When Co7Zn5C3 [Pmma] is calculated with PBE, the unit-cell volume is 314.1 Å³, the number of formula units Z is 2 and the volume per atom is 10.47 Å³.

We ran PBEsol on CsCo3O6 [C2/m] and found that its unit cell volume (Z = 2) is 280.3 Å³.

We ran r2SCAN on AgMg4GaS6 [P3] and found that its cell volume is 268.7 Å³ and its number of formula units Z is 1.

When TiSn [P6_3mc] is calculated with MACE-MPA-0 (machine-learned potential), the unit cell volume (Z = 4) is 192.6 Å³ and the volume per atom is 24.08 Å³.

We ran PBEsol on N-Nb2O5 and found that its unit cell volume is 1573 Å³ and its number of atoms in the cell is 112.

We ran vdW-DF-cx on NaSmS2 [R-3m] and found that its conventional cell volume (hexagonal axes) is 280.4 Å³ and its number of atoms in the cell is 12.

When Y2ScAlN4 [R3m] is calculated with PBEsol, the unit cell volume (hexagonal axes) is 288.3 Å³ and the number of atoms in the cell is 24.

When D022 TiAl3 [I4/mmm] is calculated with PBE, the cell volume V (Z = 2) is 127.5 Å³ and the volume per atom is 15.94 Å³.

We ran vdW-DF2 on chalcopyrite AgAlS2 and found that its cell volume V is 369.6 Å³ and its number of formula units Z is 4.

We ran SevenNet-l3i5 (machine-learned potential) on ScZrTaO6 [P42nm] and found that its conventional cell volume (Z = 2) is 225.7 Å³.

When Ta2MoO6 [P4_2/mnm] is calculated with PBEsol, the unit cell volume (Z = 2) is 206.2 Å³.

When HfSn2PtSe8 [P2/m] is calculated with HSE06+D3, the unit cell volume (12 atoms) is 307.4 Å³.

When NaBaAgSnTe4 [I-4] is calculated with PBEsol, the unit cell volume (Z = 2) is 545.7 Å³.

When Pd4GeSi3 [Pm] is calculated with PBE, the cell volume V is 123.5 Å³ and the number of formula units Z is 1.

When Pb8CrZr7O24 [Pm-3m] is calculated with r²SCANh, the unit-cell volume (40 atoms) is 557.2 Å³.

We ran r²SCAN+U on Na2NpSnO6 [P2_1/c] and found that its unit cell volume is 254.0 Å³, its number of atoms in the cell is 20 and its volume per atom is 12.70 Å³.